Simulation summary

Q: What does DFT-HSE06 give for the (Ge_Al–Ge_Al) defect complex in sapphire (Al2O3)?
A: The metastable (2+/+) charge transition level above the VBM is 5.40 eV, the metastable (2+/+) charge transition level below the CBM is 2.70 eV, the metastable (+/0) charge transition level above the VBM is 4.71 eV, the metastable (+/0) charge transition level below the CBM is 3.39 eV, the metastable (0/-) charge transition level above the VBM is 6.49 eV and the metastable (0/-) charge transition level below the CBM is 1.62 eV.